We ran DFT (PBE) on La3Te2S in I4/mmm and found that its cell volume is 380.4 Å³, its number of formula units Z is 2 and its volume per atom is 31.70 Å³.

When Mn3Si in Pm-3n is calculated with TM (remark: doubtful), the unit-cell volume (Z = 2) is 85.86 Å³.

When GeSi3 in P3m1 is calculated with DFT (PBEsol), the volume of the unit cell is 82.43 Å³ and the number of formula units Z is 1.

We ran MACE-MPA-0 (machine-learned potential) on Mg7Ti in Fm-3m and found that its volume of the unit cell is 701.6 Å³ and its number of atoms in the cell is 32.